crystal, symmetry, theory, remark, computed exciton binding energy included in the optical gap [eV]
In₄Te₃S, No. 186, the Wannier-Mott model (on r²SCAN's masses and permittivity), by the Wannier-Mott model, 0.02